1. Rb3Au4 (Ia-3d): DFT (r2SCAN) formation enthalpy -0.25 eV per atom
2. BaSnS₂ (barium tin sulfide) (No. 31): r2SCAN+rVV10 formation enthalpy -1.43 eV per atom
3. BaCuAs (P63/mmc): r2SCAN+rVV10 formation enthalpy -0.91 eV per atom
4. Gd4Mg3Ag9 (Pm-3m): DFT-PBE formation enthalpy -0.27 eV per atom
5. intermetallic CsU₂Bi₂ (No. 63): DFT-PBE formation enthalpy 0.02 eV per atom
6. intermetallic Zr₃Nb₂NiBi₃ (No. 193): DFT (r2SCAN) formation enthalpy -0.29 eV per atom
7. intermetallic BaMg₂Ag₂ (No. 129): DFT-PBE formation enthalpy -0.22 eV per atom
8. Ca₂Co₃Ni₃B₄ (calcium cobalt nickel boride) (No. 191): DFT (r2SCAN) formation enthalpy -0.27 eV per atom
9. NaLi₂H₃ (sodium lithium hydride) (No. 164): DFT (r2SCAN) formation enthalpy -0.37 eV per atom
10. rutile-type osmium dioxide: DFT-PBEsol (remark: doubtful) formation enthalpy -0.98 eV per atom; vs expt.: formation enthalpy = -70.4 kcal/mol, or -1.02 eV/atom (298 K)
11. ThPt2 (P6/mmm): DFT-PBE formation enthalpy -0.99 eV per atom
12. Ti₃Te₄ (titanium telluride) (No. 164): r2SCAN+D4 formation enthalpy -0.80 eV per atom
13. half-Heusler NiYSb: r2SCAN+rVV10 formation enthalpy -1.00 eV per atom
14. PtGeI₆ (No. 146): rev-vdW-DF2 formation enthalpy -0.20 eV per atom
15. (AsI3)(PI3) (P3): r2SCAN+rVV10 formation enthalpy -0.11 eV per atom
16. Sc₂Ge₂Se₅ (No. 164): DFT (r2SCAN) (remark: doubtful: it includes the strain energy of another functional's geometry) formation enthalpy -1.10 eV per atom